Calculated properties

According to r2SCAN+rVV10, Cl₆MgSnTl₂ (P2₁/c) has an electric field gradient V_zz at Sn of -0.90 ×10²¹ V/m² and an EFG asymmetry parameter η at the Sn site of 0.36.
According to rVV10, HfSe₂Te₂Zr (P2/m) has a Voigt–Reuss–Hill shear modulus of 19.20 GPa, a VRH Young's modulus of 47.56 GPa and a polycrystalline Poisson's ratio ν (Hill average) of 0.238.